Simulation summary

PBEsol+U+V (U and V by linear response) gives VLaOS₂ (Pnma) (element: V) a PBEsol+U+V max. site moment of 1.55 μB.
PBEsol+U+V (U and V by linear response) predicts that NiK₂F₅ (P4/mmm) (element: Ni) has a PBEsol+U+V max. site moment of 0.87 μB.
PBEsol+U+V (U and V by linear response) gives FeCaLiF₆ (P312) a PBEsol+U+V max. site moment of 3.95 μB.
PBEsol+U+V (U and V by linear response) predicts that FeLi₂SiO₄ (I2₁2₁2₁) (element: Fe) has a PBEsol+U+V max. site moment of 3.32 μB.
PBEsol+U+V (U and V by linear response) gives CrMnLiO₄ (Imma) (element: Mn) a PBEsol+U+V max. site moment of 2.84 μB.